Computed values

r2SCAN+rVV10 run on Mg(BF4)2 in C2/m, no. 12 finished: minimum B–F interatomic distance = 1.35 angstrom, minimum Mg–F interatomic distance = 1.97 angstrom
r2SCAN+rVV10 run on LiSr2CeTe4 (lithium strontium cerium telluride) in P2/m, no. 10 finished: minimum Li–Te interatomic distance = 3.13 angstrom, minimum Ce–Te interatomic distance = 3.16 angstrom, minimum Sr–Te interatomic distance = 3.29 angstrom
r2SCAN+rVV10 run on Cs2Cd3I8 (cesium cadmium iodide) in Cm, no. 8 finished: minimum Cd–I interatomic distance = 2.73 angstrom, minimum Cs–I interatomic distance = 3.83 angstrom
DFT (r2SCAN) run on EuRhAl4Si2 in P4/mmm finished: Si–Si nearest-neighbor distance = 2.34 angstrom, minimum Rh–Al interatomic distance = 2.50 angstrom, minimum Eu–Si interatomic distance = 3.17 angstrom
DFT (r2SCAN) run on intermetallic Rh5Ir3 in Pmm2, no. 25 finished: Ir–Ir nearest-neighbor distance = 2.69 angstrom, minimum Rh–Ir interatomic distance = 2.69 angstrom, Rh–Rh nearest-neighbor distance = 2.69 angstrom
DFT (r2SCAN) run on intermetallic Sc2Mg3Pt4 in C2/m, no. 12 finished: Mg–Mg nearest-neighbor distance = 2.72 angstrom, minimum Mg–Pt interatomic distance = 2.74 angstrom, minimum Sc–Pt interatomic distance = 2.74 angstrom
DFT (r2SCAN) run on intermetallic FeRh6Ir5 in Immm, no. 71 finished: minimum Fe–Ir interatomic distance = 2.67 angstrom, minimum Fe–Rh interatomic distance = 2.68 angstrom, minimum Rh–Ir interatomic distance = 2.68 angstrom, Rh–Rh nearest-neighbor distance = 2.68 angstrom
DFT (r2SCAN) run on Sc6PSe3S2 in C2/m finished: minimum Sc–P interatomic distance = 2.53 angstrom, minimum Sc–S interatomic distance = 2.61 angstrom, minimum Sc–Se interatomic distance = 2.76 angstrom
DFT (r2SCAN) run on CsSbF6 in R-3, no. 148 finished: minimum Sb–F interatomic distance = 1.90 angstrom, minimum Cs–F interatomic distance = 3.11 angstrom
r2SCAN+U run on RbBaMoF6 (rubidium barium molybdenum fluoride) in P-31c, no. 163 finished: minimum Mo–F interatomic distance = 2.07 angstrom, minimum Ba–F interatomic distance = 2.63 angstrom, minimum Rb–F interatomic distance = 2.75 angstrom
DFT (r2SCAN) run on CuGe12Si16P3 in P1, no. 1 finished: minimum Cu–P interatomic distance = 2.22 angstrom, minimum Cu–Si interatomic distance = 2.27 angstrom, minimum Si–P interatomic distance = 2.29 angstrom, P–P nearest-neighbor distance = 2.30 angstrom, minimum Cu–Ge interatomic distance = 2.33 angstrom, Si–Si nearest-neighbor distance = 2.33 angstrom
DFT (r2SCAN) run on cubic Mg3B7O13Br finished: minimum B–O interatomic distance = 1.43 angstrom, minimum Mg–O interatomic distance = 2.03 angstrom, minimum Mg–Br interatomic distance = 3.02 angstrom
DFT (r2SCAN) run on Sc2MnSi3 (scandium manganese silicide) in P63/mmc, no. 194 finished: minimum Mn–Si interatomic distance = 2.48 angstrom, minimum Sc–Si interatomic distance = 2.85 angstrom
DFT (r2SCAN) run on intermetallic Au3Ga in Cmcm, no. 63 finished: minimum Au–Ga interatomic distance = 2.66 angstrom
DFT (r2SCAN) run on Y3Ta2N6 (yttrium tantalum nitride) in I4/mmm, no. 139 finished: minimum Ta–N interatomic distance = 1.93 angstrom, minimum Y–N interatomic distance = 2.24 angstrom
r2SCAN+rVV10 run on Y2SnSb (yttrium tin antimonide) in Cmcm, no. 63 finished: minimum Y–Sb interatomic distance = 2.98 angstrom, Sn–Sn nearest-neighbor distance = 3.08 angstrom
DFT (r2SCAN) run on La2Pd4AlGe3 (lanthanum palladium aluminum germanide) in P-4m2, no. 115 finished: minimum Pd–Ge interatomic distance = 2.51 angstrom, minimum Pd–Al interatomic distance = 2.54 angstrom, minimum La–Ge interatomic distance = 3.31 angstrom
r2SCAN+rVV10 run on Na3PoS2 in Ibam finished: minimum Na–S interatomic distance = 2.75 angstrom, minimum Po–S interatomic distance = 2.75 angstrom
r2SCAN+rVV10 run on CdSnSbP in Cc, no. 9 finished: minimum Sn–P interatomic distance = 2.54 angstrom, minimum Cd–P interatomic distance = 2.56 angstrom, minimum Sn–Sb interatomic distance = 2.80 angstrom
DFT (r2SCAN) run on intermetallic Y2Al in I4/mmm, no. 139 finished: minimum Y–Al interatomic distance = 3.15 angstrom
r2SCAN+rVV10 run on C17H11LaO11 in P-1, no. 2 finished: minimum H–O interatomic distance = 0.98 angstrom, minimum H–C interatomic distance = 1.08 angstrom, minimum C–O interatomic distance = 1.23 angstrom, C–C nearest-neighbor distance = 1.39 angstrom, minimum La–O interatomic distance = 2.42 angstrom
DFT (r2SCAN) run on intermetallic Fe5ZnAl6 in Cmmm, no. 65 finished: minimum Fe–Al interatomic distance = 2.58 angstrom, minimum Fe–Zn interatomic distance = 2.60 angstrom, Al–Al nearest-neighbor distance = 2.61 angstrom
DFT (r2SCAN) run on intermetallic Sc5ZnGa4 in P4/mmm, no. 123 finished: minimum Sc–Ga interatomic distance = 2.87 angstrom, minimum Sc–Zn interatomic distance = 2.87 angstrom
DFT (r2SCAN) run on Nb2F5 (niobium fluoride) in Im-3m, no. 229 finished: minimum Nb–F interatomic distance = 2.06 angstrom
r2SCAN+U run on FrEu2Cr2F11 (francium europium chromium fluoride) in I4/mmm, no. 139 finished: minimum Cr–F interatomic distance = 1.90 angstrom, minimum Eu–F interatomic distance = 2.63 angstrom, minimum Fr–F interatomic distance = 3.08 angstrom
DFT (r2SCAN) run on intermetallic Cu13Au2 in P-1, no. 2 finished: Cu–Cu nearest-neighbor distance = 2.48 angstrom, minimum Cu–Au interatomic distance = 2.58 angstrom
r2SCAN+rVV10 run on Tl2PbI4 (thallium lead iodide) in C2/m, no. 12 finished: minimum Pb–I interatomic distance = 3.19 angstrom, minimum Tl–I interatomic distance = 3.51 angstrom
r2SCAN+rVV10 run on IrIBr6 in C2/m, no. 12 finished: minimum Ir–Br interatomic distance = 2.45 angstrom, minimum I–Br interatomic distance = 2.73 angstrom
DFT (r2SCAN) run on intermetallic Y3Ir2CuAl3 in P-62m, no. 189 finished: minimum Cu–Al interatomic distance = 2.62 angstrom, minimum Ir–Al interatomic distance = 2.70 angstrom, minimum Y–Cu interatomic distance = 2.88 angstrom
r2SCAN+rVV10 run on Hg3SnTe2F6 in C2/m, no. 12 finished: minimum Sn–F interatomic distance = 1.98 angstrom, minimum Hg–Te interatomic distance = 2.66 angstrom
r2SCAN+rVV10 run on SnGeSb2 in R-3m finished: minimum Ge–Sb interatomic distance = 2.90 angstrom, minimum Sn–Sb interatomic distance = 3.03 angstrom
r2SCAN+rVV10 run on Ta4MoS8 (tantalum molybdenum sulfide) in P-3m1, no. 164 finished: minimum Ta–S interatomic distance = 2.46 angstrom, minimum Mo–S interatomic distance = 2.49 angstrom